DFT results

When Cs2RbAl2AsSe3 [P212121, No. 19] is calculated with r²SCAN+rVV10, the cell volume is 1203 Å³ and the number of formula units Z is 4.